Calculated properties

Compound & Space group & System & Functional & Remark & Result \\
\hline
Y$_{4}$Zr$_{3}$O$_{12}$ & P1 & - & HSE06 hybrid DFT & - & high-frequency dielectric constant ε$_{∞}$ 4.01; real part of the refractive index 2.00; linear birefringence 0.040; sub-bandgap reflectance 0.112; electronic polarizability α$_{e}$ 29.8 Å³ per formula unit \\
ZnTiSiO5 & Cc & - & r2SCAN meta-GGA & - & E above hull 52 meV/atom; E$_{coh}$ per atom 5.88 eV/atom; density ρ 3.92 g/cm³ \\
Na$_{2}$ScGaBr$_{6}$ & R3 & - & r²SCAN+rVV10 & - & formation enthalpy -1.57 eV/atom \\
SrMo$_{2}$O$_{5}$(SeO$_{3}$)$_{2}$ & P$\bar{1}$ & - & r²SCAN+rVV10 & - & CBM effective mass 6.70 m_0 \\
Ni$_{3}$Se$_{4}$O$_{10}$Cl$_{2}$ & C2/m & - & HSE06 hybrid DFT & - & high-frequency dielectric constant ε$_{∞}$ 3.57; real part of the refractive index 1.89; linear birefringence 0.192; sub-bandgap reflectance 0.095; electronic polarizability α$_{e}$ 30.6 Å³ per formula unit \\
Mg$_{2}$RhAu & Fm$\bar{3}$m & - & r2SCAN meta-GGA & - & reflectivity (450 nm) 53 %; reflectivity (550 nm) 47 %; reflectivity (633 nm) 62 %; reflectivity (650 nm) 64 % \\
Tm$_{6}$UO$_{12}$ & R$\bar{3}$ & N$_{\mathrm{O}}$, at (0.03, 0.2, 0.89), Wyckoff 18f, defect E$_{form}$ minimized over allowed chemical potentials & r²SCAN with HSE06 band edges & further charges may be stable & defect formation energy ΔH$_{D}$,q (q = +3, E$_{F}$ = E$_{V}$) -0.51 eV; defect formation energy ΔH$_{D}$,q (q = +2, E$_{F}$ = E$_{V}$) 0.39 eV; defect formation energy ΔH$_{D}$,q (q = +1, E$_{F}$ = E$_{V}$) 1.82 eV; defect formation energy ΔH$_{D}$,q (q = 0, E$_{F}$ = E$_{V}$) 3.17 eV; defect formation energy ΔH$_{D}$,q (q = -1, E$_{F}$ = E$_{V}$) 4.79 eV \\
CoPt$_{4}$ & R$\bar{3}$m & - & DFT (PBEsol) & - & electronic density of states near the Fermi level (within about 0.2 eV) 1.199 states/eV per atom; spin polarisation of the electronic states near the Fermi level -13.80 %; Hill-averaged shear modulus G$_{H}$ 89.53 GPa; VRH Young's modulus 242.1 GPa; elastic constant C$_{11}$ 454.0 GPa; elastic constant C$_{12}$ 205.5 GPa \\
Sc$_{2}$AuSe & Cmcm & - & r2SCAN meta-GGA & - & density of states at the Fermi energy including spin-orbit interaction 0.48 per eV per atom \\
Mg$_{2}$La$_{2}$Pd & I4/mmm & -1.5% equibiaxial strain in (001) & PET-MAD-S 1.6 (machine-learned potential) & - & ΔE vs. the undeformed cell 1.546 meV/atom; mean in-plane stress σ$_{∥}$ (positive = tensile) -0.610 GPa \\
Ce$_{2}$PaO$_{6}$ & Immm & - & r2SCAN meta-GGA & - & bare plasma frequency ω$_{pl}$ 0.89 eV; v$_{F}$,rms 0.88 ×10⁵ m/s; interconnect figure of merit ρλ 57.3 ×10⁻¹⁶ Ω m²; smallest principal plasma frequency 0.26 eV; largest principal value of ω$_{p}$ 1.38 eV; resistivity–mean free path product along the best axis 23.8 ×10⁻¹⁶ Ω m² \\
Y2HfP3 & I4/mmm & - & r2SCAN meta-GGA & - & ρλ product along the least favorable axis 21.4 ×10⁻¹⁶ Ω m² \\
NaSrAs & F$\bar{4}$3m & (110) face, 12.6 Å thick film & HISS+SOC & - & calculated band gap 1.53 eV \\
CeNi$_{4}$Al & Cmmm & - & r2SCAN meta-GGA & - & C$_{abs}$/V of a small sphere in water (400–700 nm) 16 μm²/μm³; C$_{abs}$/V of a small sphere in water (700–1350 nm) 3.6 μm²/μm³ \\
AcRuCoO6 & P-31m & - & DFT (PBEsol) & doubtful & formation enthalpy -1.74 eV/atom \\
InAl$_{7}$P$_{2}$As$_{6}$ & Pm & - & DFT (PBEsol) & - & harmonic average of the effective mass of holes over crystal directions 0.257 m_0 \\
a-Ga–Sn–Zn–Al–O (16.1 at.% Ga, 15.8 at.% Sn, 3.4 at.% Zn, 2.3 at.% Al and 62.5 at.% O) & - & - & r²SCAN+rVV10 & a learned potential made the glass & Cahill-Pohl minimum thermal conductivity at 300 K 1.0 W/(m K); Cahill-Pohl lower limit to the thermal conductivity at high T 1.1 W/(m K); compressional wave velocity 5.37 km s⁻¹; transverse speed of sound 2.80 km s⁻¹ \\
Ti$_{4}$MoIr$_{3}$ & I4/mmm & - & PBEsol + SOC & - & SC transition temperature (mu star = 0.10) 1.0 K; SC transition temperature (mu star = 0.16) 0.20 K \\
La2I5Cl & Pm & - & r²SCAN+rVV10 & - & CBM effective mass 7.60 m_0 \\
KMnF3 & I4/mcm & - & HSE06 hybrid DFT & - & calculated band gap 5.22 eV \\
Fe$_{2}$O(PO$_{4}$) & Pnma & - & r²SCAN+U shifted to the HSE06 gap & - & calculated optical absorption onset relative to E$_{g}$ 0.04 eV; photon energy at which the direct absorption coefficient reaches 10 μm⁻¹ 2.98 eV; direct contribution to the absorption coefficient at 589 nm 5.6 per μm; theoretical maximum power conversion efficiency of a 0.5 μm thick solar cell from direct absorption 16.8 % \\
Ra$_{4}$CmIr$_{3}$O$_{12}$ & C2/m & - & r2SCAN meta-GGA & - & formation enthalpy -2.14 eV/atom \\
Sc5Au4In & P4/mmm & - & r2SCAN meta-GGA & - & spectral extent of optical hyperbolicity 0.00 eV; mean interband ε″ (800–2500 nm) 20 \\
YPtSb & F-43m & Te on Sb's site, in the growth that favours it most & r²SCAN with HSE06 band edges & further charges may be stable & formation energy ΔE$_{f}$ with the Fermi level at the center of the bandgap 0.70 eV \\
Cs2Li2SiO4 & P-1 & - & r2SCAN meta-GGA & without LO-TO splitting & ω$_{max}$(Γ) 956 cm-1 \\
Mg$_{2}$Sc$_{2}$Cu & I4/mmm & ε_[100] = -0.5%, uniaxial & DFT-LDA & - & electronic density of states near the Fermi level (within about 0.2 eV) 0.948 states/eV per atom \\
Sr2Rh5B4 & Fmmm & (001) surface, ending in half a plane of Rh over Sr & r2SCAN meta-GGA & - & surface energy per unit area 1.91 J m-2 \\
PbGdAgS3 & C2/m & - & r2SCAN meta-GGA & - & closest Ag–S contact distance 2.54 Å; closest Gd–S contact distance 2.76 Å; closest Pb–S contact distance 3.00 Å \\
Ca$_{3}$Ir$_{2}$Au & P4/mmm & - & DFT (PBEsol) & - & lowest zone-center optical phonon frequency (negative if imaginary) 57.46 cm-1 \\
Pd(111) on top of CdF$_{2}$(111) (fluorite structure) & - & - & r²SCAN+rVV10 with HSE06 band edges & - & barrier height Φ$_{Bn}$ 1.11 eV \\
IrSbP & P2$_{1}$/c & - & r2SCAN meta-GGA & - & per-axis rms displacement of Ir atoms from equilibrium at 298 K 0.050 Å; per-axis rms displacement of Sb atoms from equilibrium at 298 K 0.057 Å; per-axis rms displacement of P atoms from equilibrium at 298 K 0.059 Å \\
FrNi(SeO$_{4}$)$_{2}$ & P$\bar{1}$ & - & HSE06 hybrid DFT & - & calculated band gap 2.21 eV \\